DFT (r2SCAN) run on CuInZr2 [I4/mmm, tetragonal] finished: absorptive part of the interband relative permittivity at 0.5 eV = 66, absorptive part of the interband relative permittivity at 0.75 eV = 49, absorptive part of the interband relative permittivity at 1 eV = 41, absorptive part of the interband relative permittivity at 1.25 eV = 27, absorptive part of the interband relative permittivity at 1.5 eV = 20, absorptive part of the interband relative permittivity at 2 eV = 16
DFT (r2SCAN) run on Ni3PdGa3Al [R3] finished: abs. cross section per particle volume (small sphere in water, 400–700 nm) = 14 μm²/μm³, abs. cross section per particle volume (small sphere in water, 700–1350 nm) = 4.8 μm²/μm³
hybrid DFT (HSE06) run on Br6MnNiRb2 [Fm-3m, cubic] finished: theoretical direct band gap = 2.65 eV
r2SCAN shifted to the HSE06 gap run on NpO6SrV [P312, trigonal] finished: theoretical offset of the absorption onset above the band gap = 0.11 eV, direct absorption onset at α = 10 μm⁻¹ = 2.64 eV, 589 nm absorption coefficient due to k-conserving transitions = 0.00 per μm, ideal solar cell efficiency η (thickness L = 0.5 μm, direct absorption) = 11.9 %